Calculated properties

Q: What does DFT (r2SCAN) give for trigonal Ag2Ge2LaSr (P-3m1, No. 164)?
A: The plasma frequency is 2.95 eV, the Fermi-surface rms average of vF is 4.21 ×10⁵ m/s, the electrical resistivity times electron MFP is 25.9 ×10⁻¹⁶ Ω m², the minimum unscreened plasma frequency is 1.27 eV, the largest principal plasma frequency is 3.50 eV and the ρλ product along the best axis is 18.5 ×10⁻¹⁶ Ω m².

Task: estimate the r2SCAN+U result for trigonal Ba3Fe2O9Tc (P-3m1, No. 164).
Answer: plasma frequency 1.13 eV, Fermi-surface rms average of vF 1.48 ×10⁵ m/s, electrical resistivity times electron MFP 62.1 ×10⁻¹⁶ Ω m², minimum unscreened plasma frequency 0.07 eV, largest principal plasma frequency 1.38 eV and ρλ product along the best axis 41.5 ×10⁻¹⁶ Ω m²

Task: estimate the DFT (r2SCAN) result for orthorhombic PPd3Sn2 (Cmc21, No. 36).
Answer: plasma frequency 3.74 eV, Fermi-surface rms average of vF 5.74 ×10⁵ m/s, electrical resistivity times electron MFP 21.9 ×10⁻¹⁶ Ω m², minimum unscreened plasma frequency 3.63 eV, largest principal plasma frequency 3.95 eV and ρλ product along the best axis 20.5 ×10⁻¹⁶ Ω m²

Q: What does DFT (r2SCAN) give for orthorhombic AuSi2Sr3 (Pnma, No. 62)?
A: The plasma frequency is 1.83 eV, the Fermi-surface rms average of vF is 2.79 ×10⁵ m/s, the electrical resistivity times electron MFP is 44.7 ×10⁻¹⁶ Ω m², the minimum unscreened plasma frequency is 0.69 eV, the largest principal plasma frequency is 2.94 eV and the ρλ product along the best axis is 18.9 ×10⁻¹⁶ Ω m².

Q: What does DFT (r2SCAN) give for orthorhombic CuY3 (Immm, No. 71)?
A: The plasma frequency is 3.05 eV, the Fermi-surface rms average of vF is 3.30 ×10⁵ m/s, the electrical resistivity times electron MFP is 18.8 ×10⁻¹⁶ Ω m², the minimum unscreened plasma frequency is 2.43 eV, the largest principal plasma frequency is 3.43 eV and the ρλ product along the best axis is 15.9 ×10⁻¹⁶ Ω m².

Q: What does DFT (r2SCAN) give for Heusler Ni2MnSn (Fm-3m)?
A: The plasma frequency is 6.25 eV, the Fermi-surface rms average of vF is 6.40 ×10⁵ m/s, the electrical resistivity times electron MFP is 8.72 ×10⁻¹⁶ Ω m² and the current spin polarization is 52 %.

Task: estimate the DFT (r2SCAN) result for tetragonal FeIr2MnTa2Zn2 (P-4m2, No. 115).
Answer: plasma frequency 2.40 eV, Fermi-surface rms average of vF 2.56 ×10⁵ m/s, electrical resistivity times electron MFP 24.7 ×10⁻¹⁶ Ω m², minimum unscreened plasma frequency 1.97 eV, largest principal plasma frequency 3.08 eV and ρλ product along the best axis 16.4 ×10⁻¹⁶ Ω m²

Q: What does DFT (r2SCAN) give for L12 scandium trialuminide?
A: The plasma frequency is 5.94 eV, the Fermi-surface rms average of vF is 8.86 ×10⁵ m/s and the electrical resistivity times electron MFP is 13.2 ×10⁻¹⁶ Ω m².

Task: estimate the DFT (r2SCAN) result for monoclinic Ag5Au2Ca4 (P2/m, No. 10).
Answer: plasma frequency 4.56 eV, Fermi-surface rms average of vF 7.23 ×10⁵ m/s, electrical resistivity times electron MFP 18.1 ×10⁻¹⁶ Ω m², minimum unscreened plasma frequency 4.27 eV, largest principal plasma frequency 4.97 eV and ρλ product along the best axis 15.6 ×10⁻¹⁶ Ω m²

Task: estimate the DFT (r2SCAN) result for tetragonal In8IrY2 (P4/mmm, No. 123).
Answer: plasma frequency 4.77 eV, Fermi-surface rms average of vF 7.64 ×10⁵ m/s, electrical resistivity times electron MFP 17.4 ×10⁻¹⁶ Ω m², minimum unscreened plasma frequency 3.52 eV, largest principal plasma frequency 5.29 eV and ρλ product along the best axis 14.5 ×10⁻¹⁶ Ω m²

Task: estimate the DFT (r2SCAN) result for orthorhombic Al11Mg3 (Immm, No. 71).
Answer: plasma frequency 6.97 eV, Fermi-surface rms average of vF 9.17 ×10⁵ m/s, electrical resistivity times electron MFP 9.98 ×10⁻¹⁶ Ω m², minimum unscreened plasma frequency 6.20 eV, largest principal plasma frequency 7.35 eV and ρλ product along the best axis 9.04 ×10⁻¹⁶ Ω m²

Task: estimate the DFT (r2SCAN) result for monoclinic La3PtRu (P21/c, No. 14).
Answer: plasma frequency 2.11 eV, Fermi-surface rms average of vF 2.36 ×10⁵ m/s, electrical resistivity times electron MFP 27.9 ×10⁻¹⁶ Ω m², minimum unscreened plasma frequency 1.90 eV, largest principal plasma frequency 2.37 eV and ρλ product along the best axis 22.4 ×10⁻¹⁶ Ω m²

Task: estimate the DFT (r2SCAN) result for orthorhombic In5Pt2Y (Immm, No. 71).
Answer: plasma frequency 4.37 eV, Fermi-surface rms average of vF 6.70 ×10⁵ m/s, electrical resistivity times electron MFP 18.9 ×10⁻¹⁶ Ω m², minimum unscreened plasma frequency 3.93 eV, largest principal plasma frequency 4.93 eV and ρλ product along the best axis 15.6 ×10⁻¹⁶ Ω m²

Q: What does DFT (r2SCAN) give for Zn2In2Sn (P2/m)?
A: The plasma frequency is 8.58 eV, the Fermi-surface rms average of vF is 12.9 ×10⁵ m/s, the electrical resistivity times electron MFP is 9.04 ×10⁻¹⁶ Ω m², the minimum unscreened plasma frequency is 8.16 eV, the largest principal plasma frequency is 8.98 eV and the ρλ product along the best axis is 8.45 ×10⁻¹⁶ Ω m².

Q: What does DFT (r2SCAN) give for hexagonal B2CaLaPd2Pt6 (P6/mmm, No. 191)?
A: The plasma frequency is 4.03 eV, the Fermi-surface rms average of vF is 5.75 ×10⁵ m/s, the electrical resistivity times electron MFP is 18.5 ×10⁻¹⁶ Ω m², the minimum unscreened plasma frequency is 3.66 eV, the largest principal plasma frequency is 4.67 eV and the ρλ product along the best axis is 15.5 ×10⁻¹⁶ Ω m².

Task: estimate the r2SCAN+rVV10 result for orthorhombic Ba3P3Sn (Pnma, No. 62).
Answer: plasma frequency 2.34 eV, Fermi-surface rms average of vF 9.79 ×10⁵ m/s, electrical resistivity times electron MFP 87.5 ×10⁻¹⁶ Ω m², minimum unscreened plasma frequency 0.17 eV, largest principal plasma frequency 4.05 eV and ρλ product along the best axis 29.4 ×10⁻¹⁶ Ω m²

Task: estimate the DFT (r2SCAN) result for YMg9Zn3 (C2/m).
Answer: plasma frequency 4.65 eV, Fermi-surface rms average of vF 7.50 ×10⁵ m/s, electrical resistivity times electron MFP 18.0 ×10⁻¹⁶ Ω m², minimum unscreened plasma frequency 4.00 eV, largest principal plasma frequency 5.63 eV and ρλ product along the best axis 13.1 ×10⁻¹⁶ Ω m²

Q: What does DFT (r2SCAN) give for tetragonal IrZn3 (I4/mmm, No. 139)?
A: The plasma frequency is 5.31 eV, the Fermi-surface rms average of vF is 6.83 ×10⁵ m/s, the electrical resistivity times electron MFP is 12.6 ×10⁻¹⁶ Ω m², the minimum unscreened plasma frequency is 4.56 eV, the largest principal plasma frequency is 5.65 eV and the ρλ product along the best axis is 11.0 ×10⁻¹⁶ Ω m².

Task: estimate the DFT (r2SCAN) result for tetragonal Pb2Rh (I4/mcm, No. 140).
Answer: plasma frequency 4.34 eV, Fermi-surface rms average of vF 5.67 ×10⁵ m/s, electrical resistivity times electron MFP 16.7 ×10⁻¹⁶ Ω m², minimum unscreened plasma frequency 3.71 eV, largest principal plasma frequency 4.61 eV and ρλ product along the best axis 15.2 ×10⁻¹⁶ Ω m²

Task: estimate the DFT (r2SCAN) result for WPt9Al2 (P4/mmm).
Answer: plasma frequency 2.65 eV, Fermi-surface rms average of vF 2.84 ×10⁵ m/s, electrical resistivity times electron MFP 21.8 ×10⁻¹⁶ Ω m², minimum unscreened plasma frequency 1.86 eV, largest principal plasma frequency 2.97 eV and ρλ product along the best axis 17.1 ×10⁻¹⁶ Ω m²

Task: estimate the DFT (r2SCAN) result for orthorhombic Gd3Hg2Ni2 (Cmmm, No. 65).
Answer: plasma frequency 3.43 eV, Fermi-surface rms average of vF 4.07 ×10⁵ m/s, electrical resistivity times electron MFP 18.1 ×10⁻¹⁶ Ω m², minimum unscreened plasma frequency 2.51 eV, largest principal plasma frequency 3.82 eV and ρλ product along the best axis 14.6 ×10⁻¹⁶ Ω m²

Task: estimate the DFT (r2SCAN) result for tetragonal Au4Ca2MgSi3 (P-4m2, No. 115).
Answer: plasma frequency 5.18 eV, Fermi-surface rms average of vF 7.17 ×10⁵ m/s, electrical resistivity times electron MFP 14.1 ×10⁻¹⁶ Ω m², minimum unscreened plasma frequency 5.03 eV, largest principal plasma frequency 5.46 eV and ρλ product along the best axis 14.0 ×10⁻¹⁶ Ω m²

Q: What does DFT (r2SCAN) give for tetragonal Pt2Si2Tm (I4/mmm, No. 139)?
A: The plasma frequency is 5.21 eV, the Fermi-surface rms average of vF is 5.82 ×10⁵ m/s, the electrical resistivity times electron MFP is 11.1 ×10⁻¹⁶ Ω m², the minimum unscreened plasma frequency is 4.84 eV, the largest principal plasma frequency is 5.90 eV and the ρλ product along the best axis is 9.12 ×10⁻¹⁶ Ω m².

Q: What does DFT (r2SCAN) give for monoclinic Ag8GaZn2 (C2/m, No. 12)?
A: The plasma frequency is 7.42 eV, the Fermi-surface rms average of vF is 11.8 ×10⁵ m/s, the electrical resistivity times electron MFP is 10.9 ×10⁻¹⁶ Ω m², the minimum unscreened plasma frequency is 6.97 eV, the largest principal plasma frequency is 7.87 eV and the ρλ product along the best axis is 9.78 ×10⁻¹⁶ Ω m².

Task: estimate the DFT (r2SCAN) result for TiNb3V8 (P3m1).
Answer: plasma frequency 2.48 eV, Fermi-surface rms average of vF 1.69 ×10⁵ m/s, electrical resistivity times electron MFP 14.8 ×10⁻¹⁶ Ω m², minimum unscreened plasma frequency 2.25 eV, largest principal plasma frequency 2.59 eV and ρλ product along the best axis 13.5 ×10⁻¹⁶ Ω m²

Task: estimate the r2SCAN+U+rVV10 result for rhombohedral Br8Co2CsPb (R-3, No. 148).
Answer: plasma frequency 0.59 eV, Fermi-surface rms average of vF 0.83 ×10⁵ m/s, electrical resistivity times electron MFP 126 ×10⁻¹⁶ Ω m², minimum unscreened plasma frequency 0.38 eV, largest principal plasma frequency 0.67 eV and ρλ product along the best axis 101 ×10⁻¹⁶ Ω m²

Task: estimate the DFT (r2SCAN) result for orthorhombic Ca2NiPdZn (Imm2, No. 44).
Answer: plasma frequency 4.81 eV, Fermi-surface rms average of vF 6.21 ×10⁵ m/s, electrical resistivity times electron MFP 13.8 ×10⁻¹⁶ Ω m², minimum unscreened plasma frequency 4.26 eV, largest principal plasma frequency 5.52 eV and ρλ product along the best axis 10.8 ×10⁻¹⁶ Ω m²

Q: What does DFT (r2SCAN) give for rhombohedral AgBa6Pd (R-3, No. 148)?
A: The plasma frequency is 1.82 eV, the Fermi-surface rms average of vF is 2.83 ×10⁵ m/s, the electrical resistivity times electron MFP is 45.4 ×10⁻¹⁶ Ω m², the minimum unscreened plasma frequency is 1.55 eV, the largest principal plasma frequency is 2.26 eV and the ρλ product along the best axis is 31.0 ×10⁻¹⁶ Ω m².

Task: estimate the DFT (r2SCAN) result for V4MoRu3 (Pmmm).
Answer: plasma frequency 4.77 eV, Fermi-surface rms average of vF 3.60 ×10⁵ m/s, electrical resistivity times electron MFP 8.84 ×10⁻¹⁶ Ω m², minimum unscreened plasma frequency 4.07 eV, largest principal plasma frequency 5.13 eV and ρλ product along the best axis 7.66 ×10⁻¹⁶ Ω m²

Task: estimate the DFT (r2SCAN) result for tetragonal Au4Nb5Si4 (I4/m, No. 87).
Answer: plasma frequency 2.68 eV, Fermi-surface rms average of vF 3.32 ×10⁵ m/s, electrical resistivity times electron MFP 24.9 ×10⁻¹⁶ Ω m², minimum unscreened plasma frequency 2.44 eV, largest principal plasma frequency 3.10 eV and ρλ product along the best axis 19.1 ×10⁻¹⁶ Ω m²

Task: estimate the r2SCAN+U result for orthorhombic Ni2O8Sr3Y (Amm2, No. 38).
Answer: plasma frequency 2.35 eV, Fermi-surface rms average of vF 6.16 ×10⁵ m/s, electrical resistivity times electron MFP 57.0 ×10⁻¹⁶ Ω m², minimum unscreened plasma frequency 0.51 eV, largest principal plasma frequency 2.94 eV and ρλ product along the best axis 36.5 ×10⁻¹⁶ Ω m²

Q: What does DFT (r2SCAN) give for trigonal Al2Cu3NiZr2 (P3m1, No. 156)?
A: The plasma frequency is 2.97 eV, the Fermi-surface rms average of vF is 3.84 ×10⁵ m/s, the electrical resistivity times electron MFP is 23.0 ×10⁻¹⁶ Ω m², the minimum unscreened plasma frequency is 1.78 eV, the largest principal plasma frequency is 3.42 eV and the ρλ product along the best axis is 18.1 ×10⁻¹⁶ Ω m².